Simulation summary

compound; symmetry; theory; Néel temperature by linear response [K]
OsCrBa2O6; P-6m2, no. 187; r2SCAN linear response, Monte Carlo; 564